When Ca₂Ir₁₂Si₇ (P6̄, no. 174) is calculated with r²SCAN, the states at Fermi level with spin-orbit coupling is 0.30 per eV per atom and the cohesive energy with spin-orbit coupling is 6.16 eV/atom.
When La₂TiVS₆ (P2₁/c, no. 14) is calculated with HSE06, the computed band gap is 1.19 eV.
We ran r²SCAN on Au₆Sn₁₂Ge (R3̄, no. 148) and found that its field gradient's asymmetry (Ge) is 0.00.
When C₄H₄Cl₆Ga₂N₂ (P2₁/c, no. 14) is calculated with r2SCAN+rVV10, the electron density of states mass is 20 m_e, the effective density of conduction states at 300 K is 2.2e+21 per cm³, the distance to the next conduction band is 0.00 eV, the hole mass is 6.7 m_e, the hole density of states mass is 6.0 m_e and the effective density of valence states at 300 K is 3.7e+20 per cm³.
When C7H7BrO2 (P21) is calculated with r2SCAN+SOC, the valence spin splitting is 0.00 meV and the conduction spin splitting is 5 meV.
When Hf₂Zr₂CuAu (Cmmm, no. 65) is calculated with r²SCAN, the shear modulus is 52 GPa and the Young's modulus is 137 GPa.
When C20H14ClNO3 (P-1) is calculated with r2SCAN+rVV10, the mean Bader basin volume (C) is 9.9 Å³, the mean Bader basin volume (H) is 6.1 Å³, the mean Bader basin volume (O) is 16.3 Å³, the mean Bader basin volume (N) is 13.3 Å³ and the mean Bader basin volume (Cl) is 31.0 Å³.
When Li2Nb4O11 (C2/m) is calculated with HSE06, the computed band gap is 4.19 eV.
When In₅As₄Sb (I4̄m2, no. 119) is calculated with PET-OMAD-S+D3(BJ) (machine-learned potential) (remark: without LO-TO splitting), the highest zone-center phonon is 225 cm-1.
When a (101̄1) slab of Ba₄TiRu₃O₁₂ (R3̄m, no. 166) (outermost layer Ti, subsurface Ba, from the bulk band edges) is calculated with HSE06, the surface electron affinity is 3.26 eV.
When PbTi2O6 (C2/m) is calculated with r2SCAN+U, the bulk modulus is 159 GPa.
When a (203) slab of CaHf₂N₃ (Pnma, no. 62) is calculated with r²SCAN, the work function is 1.77 eV.
When Pt₃GeBi₅ (P31m, no. 157) is calculated with r2SCAN+rVV10, the formation energy is -0.22 eV/atom.
When Rb2LiGaF6 (R-3m) is calculated with r²SCAN, the shear modulus is 26.4 GPa, the Young's modulus is 66.6 GPa, the Poisson ratio is 0.26, the density is 4.30 g/cm³, the hydrostatic bulk modulus is 46.7 GPa and the universal anisotropy index is 0.19.
We ran r²SCAN on the neutral niobium vacancy in Nb₆RuAu (Pm3̄, no. 200) (calculated in a cell of 32 atoms) and found that its density of states within about 0.4 eV of the Fermi level is 0.816 states/eV per atom.
When LaCuFeO₄(O₂) (P1, no. 1) is calculated with r2SCAN+U, the energy above hull is 159 meV/atom and the density is 4.72 g/cm³.
When Sc₄CNS₂ (P2/m, no. 10) is calculated with r²SCAN, the bulk modulus is 140 GPa.
We ran PBEsol on Mn₂Zr₂CSn₂ (I4/mmm, no. 139) and found that its formation energy is -0.40 eV/atom.
When Ta₁₀W (C2/m, no. 12) is calculated with r²SCAN, the colour CIELAB (L*) is 70, the colour CIELAB (a*) is 5 and the colour CIELAB (b*) is -3.
When the (100) surface of ScPd2Sn2 (Pmmn) (ending in ScPd2Sn2 over ScPd2Sn2) is calculated with r²SCAN, the outer atoms move out from slab middle (Sc) is -0.04 Å, the outer atoms move out from slab middle (Pd) is -0.16 Å and the outer atoms move out from slab middle (Sn) is 0.07 Å.
When a palladium-for-aluminum substitution in WAlO₄ (C2/m, no. 12) (substitution level 1/8) is calculated with PBEsol, the substitution energy is 7.10 eV.
When SrAuIn₂Ge (I4mm, no. 107) (uniaxial [110] strain of +0.5%) is calculated with HSE06 (remark: without LO-TO splitting), the highest zone-center phonon is 210 cm-1.
When Ba₂Pd₂Ag (C2/c, no. 15) is calculated with r²SCAN, the volume is 26.8 Å³/atom.
We ran r²SCAN on Ni₂PdSi₂ (C2/m, no. 12) and found that its plasma frequency is 3.58 eV, its rms Fermi velocity is 4.66 ×10⁵ m/s, its resistivity times mean free path is 18.9 ×10⁻¹⁶ Ω m², its lowest plasma frequency is 2.95 eV, its highest plasma frequency is 4.00 eV and its resistivity times mean free path along best axis is 16.2 ×10⁻¹⁶ Ω m².